Calculated properties

Q: What does r2SCAN give for EuSn [#63]?
A: The computed energy gap including spin-orbit interaction is 0.00 eV.

Q: What does r2SCAN give for C15b AuBe₅?
A: The computed energy gap including spin-orbit interaction is 0.00 eV.